First-principles data

DFT-r2SCAN gives intermetallic Ca₂MgPt₄Sn₃ (P4̄m2) a reflectivity (450 nm) of 43 %, a reflectivity (550 nm) of 57 %, a reflectivity (633 nm) of 63 % and a reflectivity (650 nm) of 66 %. DFT-r2SCAN gives intermetallic La₃Pd₅ (P6̄2m) a reflectivity (450 nm) of 45 %, a reflectivity (550 nm) of 46 %, a reflectivity (633 nm) of 45 % and a reflectivity (650 nm) of 45 %. r²SCAN+rVV10 predicts that intermetallic Sr₂AuBi₂ (C2/m) has a reflectivity (450 nm) of 44 %, a reflectivity (550 nm) of 44 %, a reflectivity (633 nm) of 44 % and a reflectivity (650 nm) of 44 %. DFT-r2SCAN predicts that Sc3Au11 (Immm) has a reflectivity (450 nm) of 45 %, a reflectivity (550 nm) of 51 %, a reflectivity (633 nm) of 58 % and a reflectivity (650 nm) of 59 %. DFT-r2SCAN predicts that LaNi3Cu2 (P6/mmm) has a reflectivity (450 nm) of 51 %, a reflectivity (550 nm) of 58 %, a reflectivity (633 nm) of 60 % and a reflectivity (650 nm) of 62 %. DFT-r2SCAN gives intermetallic Ca₃Au₉In₂ (Immm) a reflectivity (450 nm) of 63 %, a reflectivity (550 nm) of 70 %, a reflectivity (633 nm) of 73 % and a reflectivity (650 nm) of 74 %. DFT-r2SCAN gives intermetallic Nb₂Ir₂In (P4/mbm) a reflectivity (450 nm) of 53 %, a reflectivity (550 nm) of 56 %, a reflectivity (633 nm) of 58 % and a reflectivity (650 nm) of 58 %. r²SCAN+rVV10 gives La₅Te₄S (I4/mmm) a reflectivity (450 nm) of 15 %, a reflectivity (550 nm) of 19 %, a reflectivity (633 nm) of 23 % and a reflectivity (650 nm) of 25 %.